Calculated properties

perovskite SrRhO3 (No. 62) by r²SCAN => energy above hull 19 meV/atom, cohesive energy 4.99 eV/atom, states at Fermi level 0.41 per eV per atom, unenhanced Sommerfeld coefficient 4.85 mJ/(mol K²), density 6.53 g/cm³